When amorphous Fe72B17Zr11 is calculated with DFT (r2SCAN) (remark: a learned potential made the glass; this method failed its lab check), the lattice thermal conductivity κ_L at 300 K is 0.81 W/mK. When a-Co80B20 (at.%) is calculated with DFT (r2SCAN) (remark: a learned potential made the glass; this method failed its lab check), the lattice thermal conductivity κ_L at 300 K is 0.94 W/mK.